First-principles data

DFT-PBE gives SrMgVO4 [I4mm] a unit cell volume of 170.7 Å³ and a number of atoms in the cell of 14.

DFT (r2SCAN) gives tetragonal NiPb2 [P4_2/mnm] a unit cell volume of 145.9 Å³, a number of atoms in the cell of 6 and a volume per atom of 24.32 Å³.

PET-OMat-S (machine-learned potential) predicts that hexagonal CaNiCuSi [P-6m2] has a unit cell volume of 139.7 Å³ and a number of formula units Z of 2.

DFT (r2SCAN) predicts that GdCmO3 [P-3m1] has a cell volume (10 atoms) of 146.2 Å³.

MACE-MPA-0 (machine-learned potential) gives tetragonal sodium yttrium oxide [I4_1/amd] a unit cell volume of 225.1 Å³ and a number of atoms in the cell of 16.

PET-OMAD-S+D3(BJ) (machine-learned potential) gives orthorhombic cesium triiodide [Pnma] a unit cell volume (16 atoms) of 660.8 Å³.

DFT (r2SCAN) predicts that monoclinic CaCu [P2_1/m] has a unit-cell volume (20 atoms) of 471.4 Å³.

PET-MAD-S 1.6 (machine-learned potential) predicts that monoclinic La3Y2LuSe3S3 [Cm] has a unit-cell volume (24 atoms) of 588.4 Å³ and a volume per atom of 24.52 Å³.

MACE-MPA-0 (machine-learned potential) gives rock-salt MgS [Fm-3m] a unit cell volume (Z = 4) of 141.8 Å³.

DFT (r2SCAN) gives chalcopyrite lithium indium telluride [I-42d] a conventional cell volume of 534.4 Å³, a number of formula units Z of 4 and a volume per atom of 33.40 Å³.

DFT-PBEsol gives trigonal TiNiSb2 [P-3m1] a cell volume (4 atoms) of 75.08 Å³.

DFT (r2SCAN) gives KInS2 [C2/c] a unit cell volume (Z = 16) of 1823 Å³.

DFT (r2SCAN) gives Ta28O33 [Cmmm] a volume of the unit cell (Z = 2) of 1538 Å³ and a volume per atom of 12.61 Å³.

hybrid DFT (HSE06) predicts that CrSi2-type tantalum digermanide has a volume of the unit cell (9 atoms) of 143.6 Å³.

DFT-PBEsol predicts that trigonal ordered Ta0.5Nb0.5N [P3m1] has a unit cell volume (12 atoms) of 153.9 Å³ and a volume per atom of 12.83 Å³.

DFT-PBEsol gives MgZr4Ag [P4/mmm] a volume of the conventional unit cell (Z = 1) of 128.1 Å³ and a volume per atom of 21.36 Å³.